Q: What does DFT-r2SCAN give for Zn2NF in Pna21?
A: The largest clamped film e31f is 0.30 C/m² and the largest harvesting figure is 1.5 GPa.

Task: estimate the DFT-r2SCAN result for BaAg2F8 in I-4.
Answer: largest clamped film e31f 0.31 C/m² and largest harvesting figure 1.7 GPa